RbKAgNbO4 [I-4]
functional: HSE06 hybrid DFT
remark: doubtful: the cell and its end members may not have kept one structure
energy of mixing from K2AgNbO4 and Rb2AgNbO4 in the I-4 structure: 10.13 meV/atom